First-principles data

According to r2SCAN, Ba2MgMoO6 [Fm-3m] has a 50 K vibrational entropy of 15 J/(mol K), a 100 K vibrational entropy of 56 J/(mol K), a 200 K vibrational entropy of 144 J/(mol K), a 298 K vibrational entropy of 216 J/(mol K), a 600 K vibrational entropy of 370 J/(mol K) and a 1000 K vibrational entropy of 492 J/(mol K).

As measured, SrI2 (orthorhombic, Pbca) has a standard entropy of 159 J/(mol K). At the r²SCAN+rVV10 level, SrI2 [Pnma] shows a 50 K vibrational entropy of 34.8 J/(mol K), a 100 K vibrational entropy of 75.6 J/(mol K), a 200 K vibrational entropy of 123.9 J/(mol K), a 298 K vibrational entropy of 153.3 J/(mol K), a 600 K vibrational entropy of 205.2 J/(mol K) and a 1000 K vibrational entropy of 243.3 J/(mol K).